tetragonal Mn2YbSi2 (I4/mmm) / r²SCAN / theoretical SOC-corrected band gap 0.00 eV
2H-GaCuO2, absolute temperature 600 K / r²SCAN / cubic-to-harmonic force ratio in percent at classical thermal displacements 24 / four-phonon percentage of the total scattering rate of heat-carrying phonons 16 / percent of lattice heat conduction due to interband phonon tunneling 2